We ran r2SCAN+rVV10 on SiAsCl (Pnnm) and found that its magnetic moment per formula unit is 0.00 μB.
When CsCrW2O8 (P-3m1) is calculated with r2SCAN+U, the total magnetic moment is 0.00 μB/formula unit.
We ran revTPSS on FeCo$_3$Al$_2$ (P4/mmm) and found that its total spin moment is 5.13 μB/formula unit.
We ran PBE+D3 on cubic dinitrogen tetroxide (nitrogen dioxide) and found that its net moment per formula unit is 0.00 μB.